Simulation summary

GdNi3 (space group R-3m), 155Gd Mössbauer spectroscopy by r²SCAN => ⟨δ⟩ relative to the SmPd3 source 0.09 mm/s
GdRh3 (space group P6_3/mmc), 155Gd Mössbauer spectroscopy by r²SCAN => ⟨δ⟩ relative to the SmPd3 source 0.28 mm/s